HSE run on Ba2SrAs2 in P-3m1, +0.75% biaxial strain in the (0001) plane finished: calculated direct gap Eg,dir = 1.110 eV, strain energy = 0.728 meV/atom, average in-plane stress (tensile positive) = 0.431 GPa
HSE06+D3(BJ) run on CCl2F3I in Cmce, uniaxial strain ∥ [001]: +1.2% finished: calculated direct gap Eg,dir = 3.297 eV, harmonic mean of the directional hole effective masses = 1.345 m_e
evGW0@PBEsol run on GeH4 in C2/c finished: calculated direct gap Eg,dir = 3.011 eV
HSE run on In2Ga2AlSb5 in C2221, -0.5% biaxial strain in the (001) plane finished: calculated direct gap Eg,dir = 0.764 eV
LAK run on BaSrPBr in R3m finished: calculated direct gap Eg,dir = 2.051 eV
GW (G0W0@r²SCAN) run on Zn3Mg2S4Te in R3m finished: calculated direct gap Eg,dir = 1.707 eV
optB88-vdW run on C6H4BrNO3 in P21/c finished: calculated direct gap Eg,dir = 1.694 eV
GGA-PBEsol run on La2MgGeO6 in R-3, +3% strain along [11-20], no Poisson relaxation finished: calculated direct gap Eg,dir = 4.281 eV
DD-RSH-CAM run on C4H15B11Br6Si in P-1 finished: calculated direct gap Eg,dir = 6.709 eV
HSE06+D3(BJ) run on C4Te6 in P21/c finished: calculated direct gap Eg,dir = 0.912 eV
r²SCAN+D3(BJ)-ATM run on (100)-oriented Al2Ga4AsSb5 surface in C2, film 19.2 angstroms in thickness finished: calculated direct gap Eg,dir = 0.840 eV
HSE run on CuLiS in P-6m2 finished: calculated direct gap Eg,dir = 1.901 eV